First-principles data

K2Au3 (Immm); r²SCAN, harmonic; one-dimensional root-mean-square displacement of gold at 298 K from r2SCAN 0.123 Å
2H-MoS2 (P63/mmc), W_{Mo}-H_{i} associate; r2SCAN; transition level ε(0/1+) measured from the VBM 0.65 eV; transition level ε(1-/0) measured from the VBM 0.86 eV
CuNbF6 (P-31c); r2SCAN; ΔH_f -2.82 eV/atom
BaSe2 (C2/c), V_{Ba} center; r²SCAN+rVV10 with HSE06 band edges (remark: further charges may be stable); transition level ε(1+/2+) measured from the VBM 0.06 eV; transition level ε(1+/2+) measured down from the CBM 1.58 eV; transition level ε(0/1+) measured from the VBM 0.52 eV; transition level ε(0/1+) measured down from the CBM 1.12 eV; transition level ε(1-/0) measured from the VBM 0.63 eV; transition level ε(1-/0) measured down from the CBM 1.01 eV
CaMnSi (P4/nmm); r2SCAN; calculated energy band gap 0.12 eV
Ca2Pd6Sn (P-3m1); r2SCAN; DOS at the Fermi level 0.32 per eV per atom
CaAuIn (Pnma); r2SCAN; DOS at the Fermi level 0.38 per eV per atom
amorphous gallium-silicon-tellurium (8 at.% Ga, 29 at.% Si and 63 at.% Te); r²SCAN+rVV10 (remark: a learned potential made the glass); mean Born charge of Ga 2.17 e; mean Born charge of Si 1.63 e; mean Born charge of Te -1.03 e
C3H5N2O4PZn (P21/c); r²SCAN+rVV10; main component V_zz of the EFG tensor at Zn 2.71 ×10²¹ V/m²; η of the EFG at Zn 0.57; magnitude of C_Q(Zn) 8.00 MHz; highest Zn NQR frequency 2.27 MHz; main component V_zz of the EFG tensor at P 2.40 ×10²¹ V/m²; η of the EFG at P 0.20
CuAl2AsS2 (I-4m2); PET-OMAD-S (machine-learned potential); wavenumber of the lowest-lying optical phonon at the Brillouin zone centre (negative if imaginary) 74.39 1/cm
V5RhIn2 (P-4m2); r2SCAN; average volume per atom 15.0 Å^3/atom
Ti2Ge3Si (C2221); r2SCAN; average vibrational frequency of the titanium atoms 246 1/cm; average vibrational frequency of the germanium atoms 164 1/cm; average vibrational frequency of the silicon atoms 257 1/cm
La10Ga5Cl4 (I4/mcm); r²SCAN+rVV10; magnetisation μ_0M 0.004 T; spin polarization P at the Fermi energy -9 %
K3Ag3Bi2 (R-3m); r²SCAN+rVV10; ΔH_f -0.31 eV/atom
Fe7Co (Pmmm); r2SCAN; reflectance at 450 nm 51 %; reflectance at 550 nm 52 %; reflectance at 633 nm 54 %; reflectance at 650 nm 55 %
Mg8Au2Ga (Immm); r2SCAN; bare intraband plasma frequency ħω_p 5.67 eV; minimum Drude plasma frequency over polarization directions 5.34 eV; energy of the lowest plasmon mode 11.43 eV; plasmonic quality factor −ε_1/ε_2 at 633 nm 0.39; total solar absorptance of an opaque surface 28 %; fraction of daylight transmitted by a 10-nm-thick film 15 %